First-principles data

We ran hybrid DFT (HSE06) on the Mo-Rh-Cu compound MoRh2Cu (space group #139) and found that its frequency of the lowest Γ-point optical mode (negative values denote imaginary frequencies) is 154.0 cm-1. We ran DFT (PBEsol) on the Rh-Pd compound RhPd3 (space group #59) (remark: doubtful) and found that its magnetic moment is 0.51 Bohr magnetons per atom.